First-principles data

FeCu4Au5 in P4/mmm by r2SCAN => mean Bader effective charge QB of Fe 0.72 e, mean Bader effective charge QB of Cu 0.35 e, mean Bader effective charge QB of Au -0.42 e
SrZnTeO5 in C2/c, positive charge carriers (holes) by HSE06 + SOC => Seebeck coefficient at 600 K and a carrier concentration of 1e+18 cm⁻³ 810 uV/K, Seebeck coefficient at 600 K and a carrier concentration of 1e+19 cm⁻³ 612 uV/K, Seebeck coefficient at 600 K and a carrier concentration of 1e+20 cm⁻³ 414 uV/K, Seebeck coefficient at 600 K and a carrier concentration of 1e+21 cm⁻³ 219 uV/K
HfIn2 in P4/mmm by HSE03 => DOS near EF (about ±0.4 eV) 0.582 states/eV per atom
Ag2HgGeSe3S in Cm by r²SCAN+rVV10 (remark: has imaginary modes) => maximum imaginary frequency in the phonon spectrum (given as negative) -12 cm^-1
ZrCo4Si2 in P42/mnm by r2SCAN => Co–Si nearest-neighbor distance 2.30 Å, Zr–Si nearest-neighbor distance 2.77 Å
Na2GaBSe4 in I-4 by r²SCAN shifted to the HSE06 gap => refractive index for 589 nm light polarised normal to the c axis 2.49, nc(589 nm) 2.43
RbHSO4 in P21/c by r2SCAN => cell volume per atom 15 Å3/atom
ordered MgSe0.2S0.8 in I4/mmm by HSE06+D3 => calculated Eg^dir 3.78 eV, calculated energy gap including spin-orbit interaction 3.55 eV, density 3.16 g/cm³, energy relative to competing phases 12 meV per atom
Na5Sr3 in P4/mmm by r2SCAN => Im ε_inter at ħω = 3 eV 0.80, Im ε_inter at ħω = 5 eV 0.76
InGaNBi in Pmn21 by PET-OMat-S (machine-learned potential) => arithmetic mean of the Voigt and Reuss shear moduli 21.63 GPa, E_Hill 57.58 GPa, Voigt-Reuss-Hill Poisson ratio ν_VRH 0.331, polycrystalline P-wave velocity 3.417 km/s, vt (polycrystal) 1.718 km/s, elastic Debye temperature θD 201.5 K
TiCrRhZn in F-43m by r2SCAN => magnetisation μ0M 0.62 T, spin polarisation P(EF) 100 %
Ba2PbUO6 in Fm-3m, positive charge carriers (holes) by r²SCAN + SOC (remark: The undoped crystal's own electrons and holes change the coefficient by 10 μV/K or more up to 10¹⁸ per cm³ at 900 K, and the second set's often at heavier doping and lower temperature too. Those values hang on the gap, and on giving electrons and holes the same relaxation time. r2SCAN usually makes a gap too narrow. HSE06 gives these bands a gap of 2.46 eV) => Seebeck coefficient at 900 K and a carrier concentration of 1e+18 cm⁻³ 693 uV/K, Seebeck coefficient at 900 K and a carrier concentration of 1e+19 cm⁻³ 606 uV/K, Seebeck coefficient at 900 K and a carrier concentration of 1e+20 cm⁻³ 416 uV/K, Seebeck coefficient at 900 K and a carrier concentration of 1e+21 cm⁻³ 216 uV/K
InB4N2P3 in R3m by SOGGA => DOS near EF (about ±0.2 eV) 0.126 states/eV per atom
Ba(BF4)F in Pmn21 by HSE06 => calculated Eg^dir 10.04 eV, calculated energy gap including spin-orbit interaction 9.99 eV
Sc6Ge2SbSe3 in C2/m by r2SCAN => Im ε_inter at ħω = 0.5 eV 1.2, Im ε_inter at ħω = 0.75 eV 4.0, Im ε_inter at ħω = 1 eV 9.2, Im ε_inter at ħω = 1.25 eV 12, Im ε_inter at ħω = 1.5 eV 14, Im ε_inter at ħω = 2 eV 14
TaNi6Cd in P4/mmm by PET-OMat-S (machine-learned potential) => elastic stiffness constant C44 98.46 GPa, Voigt-Reuss-Hill Poisson ratio ν_VRH 0.306, polycrystalline P-wave velocity 5.113 km/s, vt (polycrystal) 2.705 km/s, elastic Debye temperature θD 387.0 K
hexagonal Am2O3 by HSE06 => calculated band gap 2.4 eV
Hf3Co2Rh in P4/mmm by r2SCAN => calculated band gap 0.0 eV
KCuO2 in Cmcm, at 300 K by r2SCAN => κL 6.2 W/mK, lattice contribution to thermal conductivity in the isotopically pure limit 6.3 W/mK, κ_lat (grain size 100 nm) 5.3 W/mK, thermal diffusivity due to phonons 3.3 mm²/s, volumetric heat capacity at constant volume 1.90 MJ/(m³ K), specific-heat-weighted anharmonic phonon linewidth in percent of frequency 2.6
Mg11N in P-3m1 by r2SCAN => density 1.87 g/cm³, energy relative to competing phases 38 meV per atom, cohesive energy 2.12 eV per atom, density of states at the Fermi energy 0.31 per eV per atom
Sr6Bi2ON in Fm-3m by r²SCAN+rVV10 => Sr 4d PDOS at EF (states/eV/Sr atom) 0.30, Bi 6s PDOS at EF (states/eV/Bi atom) 0.043, Bi 6p PDOS at EF (states/eV/Bi atom) 0.044, O 2p PDOS at EF (states/eV/O atom) 0.005, N 2p PDOS at EF (states/eV/N atom) 0.006
Ti3Pd2Al3 in Immm by r2SCAN => absorption cross section per unit volume of a small sphere in water from 400 to 700 nm 16 μm²/μm³, absorption cross section per unit volume of a small sphere in water from 700 to 1350 nm 4.5 μm²/μm³
Mg3BN3 in P4/mmm, started as Pmmm by rSCAN => ΔHf -1.0 eV per atom
ordered Hg0.2Zn0.8Te in R3m by G0W0 with spin-orbit coupling => calculated band gap 1.3 eV